DFT results

When AgAlTe2 (space group I-42d) (carriers: electrons) is calculated with full matrix elements in PBEsol, on HSE06's bands, the full-matrix-element electron mobility is 1200 cm² V⁻¹ s⁻¹. When LiScO2 (space group I41/amd) is calculated with full matrix elements in PBEsol, on HSE06's bands, the full-matrix-element electron mobility is 67 cm² V⁻¹ s⁻¹. When Mg2 O3 Zn1 (space group P-3m1) is calculated with full matrix elements in PBEsol, on HSE06's bands, the full-matrix-element electron mobility is 190 cm² V⁻¹ s⁻¹. We ran full matrix elements in PBEsol, on HSE06's bands on defect chalcopyrite HgGa2S4 and found that its full-matrix-element electron mobility is 250 cm² V⁻¹ s⁻¹.